Computed values

PET-OMAD-S (machine-learned potential) predicts that cubic ordered Ta0.25Nb0.75 (Fm-3m) has a volume of the conventional unit cell of 281.4 Å³ and a number of atoms in the cell of 16. r2SCAN+U+rVV10 gives monoclinic VMoF8 (P2_1/c) a volume of the conventional unit cell (40 atoms) of 507.6 Å³. r2SCANh predicts that rhombohedral RaBa14Bi6In6UO42 (R-3) has a volume of the conventional unit cell (hexagonal axes) of 3268 Å³ and a number of formula units Z of 3. DFT-HSE06 predicts that orthorhombic Ta2NbW2Mo2 (Amm2) has a volume of the conventional unit cell (Z = 4) of 461.5 Å³.